Crystal & Symmetry & Theory & Result \\
\hline
Ti$_6$NbAl$_5$ & P2/m & PET-OMAD-S (machine-learned potential) & unit-cell volume (Z = 1) 193.0 Å³ \\
La$_2$HFCl$_4$ & C2/m & r2SCAN+D3(BJ) & cell volume 751.5 Å³; number of atoms in the cell 32; volume per atom 23.48 Å³ \\